- SnGeTe2 in R3m: r2SCAN+rVV10 electron effective mass 0.21 m_e
- a-Si-B-O-N (cation ratio Si:B = 55:45, N/(N+O) = 0.1): r2SCAN+rVV10 (remark: a learned potential made the glass) harmonic heat capacity at 100 K 0.285 J/(g K), harmonic heat capacity at 150 K 0.437 J/(g K), harmonic heat capacity at 200 K 0.571 J/(g K), harmonic heat capacity at 250 K 0.687 J/(g K), harmonic heat capacity at room temperature 0.787 J/(g K), harmonic heat capacity at 400 K 0.947 J/(g K)